Ni2MnP2 (P-4m2, tetragonal)
functional: r²SCAN+rVV10
density: 5.32 g/cc
cohesive energy per atom: 4.46 eV atom⁻¹
DOS(EF): 0.553 per eV per atom

GaCdF5 (Immm, orthorhombic)
functional: DFT-r2SCAN
density: 4.71 g/cc
energy relative to competing phases: 27 meV atom⁻¹
cohesive energy per atom: 3.89 eV atom⁻¹

MgBaGe (Pnma, orthorhombic)
functional: DFT-PBE
density: 4.49 g/cc
cohesive energy per atom: 2.88 eV atom⁻¹
DOS(EF): 0.02 per eV per atom
experiment: MgBaGe (anti-PbFCl type, P4/nmm): density 4.56 g/cm³ (from cell volume, X-ray)

Cs3Ag3Bi2 (R-3m)
functional: r²SCAN+rVV10
density: 6.34 g/cc
energy relative to competing phases: 10 meV atom⁻¹
cohesive energy per atom: 2.45 eV atom⁻¹

RuTi6B2 (Cmmm, orthorhombic)
functional: DFT-r2SCAN
density: 5.54 g/cc
energy relative to competing phases: 58 meV atom⁻¹
cohesive energy per atom: 5.72 eV atom⁻¹
DOS(EF): 0.96 per eV per atom

CrKO2 (R3m, rhombohedral)
functional: DFT-PBE
density: 4.15 g/cc
energy relative to competing phases: 62 meV atom⁻¹
cohesive energy per atom: 4.53 eV atom⁻¹

BaCoIO6 (C2/m)
functional: r²SCAN+U
density: 5.44 g/cc
energy relative to competing phases: 190 meV atom⁻¹

AuRbBr4 (P2_1/c, monoclinic)
functional: DFT-r2SCAN
density: 4.80 g/cc
energy relative to competing phases: -30 meV atom⁻¹
cohesive energy per atom: 2.47 eV atom⁻¹
experiment: AuRbBr4 (phase not stated): density 4.92 g/cm³ (pycnometry)

BePdSi (P-62m, hexagonal)
functional: DFT-r2SCAN
density: 6.26 g/cc
cohesive energy per atom: 4.25 eV atom⁻¹
DOS(EF): 0.44 per eV per atom

P2H6SSe (P-1, triclinic)
functional: r²SCAN+D4
density: 1.94 g/cc

VScAs2Te2 (Imm2, orthorhombic)
functional: DFT-r2SCAN
density: 6.37 g/cc
energy relative to competing phases: 173 meV atom⁻¹
cohesive energy per atom: 3.82 eV atom⁻¹
DOS(EF): 0.03 per eV per atom

KSiO2(OH) (P21)
functional: r²SCAN+rVV10
density: 2.44 g/cc
energy relative to competing phases: 10 meV atom⁻¹
cohesive energy per atom: 5.14 eV atom⁻¹

MnAgRbF6 (F-43m, cubic)
functional: r²SCAN+U
density: 4.08 g/cc

Na2PdCl5 (P-1), no spin
functional: DFT-r2SCAN
density: 2.78 g/cc
cohesive energy per atom: 2.93 eV atom⁻¹

MoGaO3 (C2/m, monoclinic)
functional: r²SCAN+U+rVV10
density: 5.96 g/cc
energy relative to competing phases: 1 meV atom⁻¹

In2SrS4 (Cmcm, orthorhombic)
functional: r²SCAN+rVV10
density: 4.70 g/cc
cohesive energy per atom: 4.06 eV atom⁻¹

Pt3PbBiS2 (R-3m)
functional: DFT-r2SCAN
density: 11.33 g/cc
energy relative to competing phases: 80 meV atom⁻¹
DOS(EF): 0.33 per eV per atom

CuSnF6 (P-1)
functional: DFT-PBE
density: 4.19 g/cc
energy relative to competing phases: -44 meV atom⁻¹
cohesive energy per atom: 3.79 eV atom⁻¹

Cd2CaN2 (P-3m1, trigonal)
functional: DFT-r2SCAN
density: 6.33 g/cc
DOS(EF): 0.005 per eV per atom

Bi2CsF7 (P-3m1, trigonal)
functional: DFT-r2SCAN
density: 7.00 g/cc
energy relative to competing phases: 89 meV atom⁻¹
cohesive energy per atom: 3.77 eV atom⁻¹

LiNbO3-type NiPbO3
functional: DFT-r2SCAN
density: 8.92 g/cc
energy relative to competing phases: 11 meV atom⁻¹
cohesive energy per atom: 4.28 eV atom⁻¹
DOS(EF): 0.08 per eV per atom

LaBi2O4I (P4/mmm)
functional: r²SCAN+rVV10
density: 8.05 g/cc
energy relative to competing phases: -74 meV atom⁻¹
cohesive energy per atom: 4.88 eV atom⁻¹

VNa3F6 (P2_1/c, monoclinic)
functional: DFT-PBE
density: 2.96 g/cc
energy relative to competing phases: -16 meV atom⁻¹
cohesive energy per atom: 4.40 eV atom⁻¹
experiment: density 3.09 g/cm³ (cryolite, powder)

Ca3La3CoBi2 (P-62m)
functional: DFT-r2SCAN
density: 6.01 g/cc
cohesive energy per atom: 3.58 eV atom⁻¹
DOS(EF): 0.38 per eV per atom

Bi3O4Br (P4/mmm)
functional: r²SCAN+rVV10
density: 8.94 g/cc
cohesive energy per atom: 3.89 eV atom⁻¹

ZnRb4O3 (C2/c, monoclinic)
functional: DFT-PBE
density: 3.92 g/cc
cohesive energy per atom: 2.86 eV atom⁻¹

Rh4ScSi2 (P4_2/mnm, tetragonal)
functional: DFT-PBE
density: 8.03 g/cc
cohesive energy per atom: 5.98 eV atom⁻¹
DOS(EF): 0.50 per eV per atom

ZrCdCu2Te4 (P-42m, tetragonal)
functional: DFT-r2SCAN
density: 5.76 g/cc
energy relative to competing phases: 41 meV atom⁻¹
cohesive energy per atom: 3.51 eV atom⁻¹

UO3 (Immm)
functional: r²SCAN+D4
density: 9.01 g/cc
experiment: UO3 (phase not stated): density 7.29 g/cm³ (288 to 298 K)

Sb2I3Cl3 (R3)
functional: r²SCAN+D4
density: 3.78 g/cc

CrK2Cl4F (P4/mmm, tetragonal)
functional: r²SCAN+U
density: 2.39 g/cc

AlRbF4 (P4/mmm, tetragonal)
functional: DFT-r2SCAN
density: 3.73 g/cc
cohesive energy per atom: 4.96 eV atom⁻¹